First-principles data

At the r²SCAN level, SmFeCo (Imma) shows a mean imaginary relative permittivity ε″ due to interband transitions in the 800–2500 nm range of 39.5, a mean absorption cross section per unit volume of a small sphere in water at wavelengths from 700 to 1350 nm of 4.1 μm² per μm³ and a mean absorption cross section per unit volume of a small sphere in water at wavelengths from 400 to 700 nm of 12.5 μm² per μm³.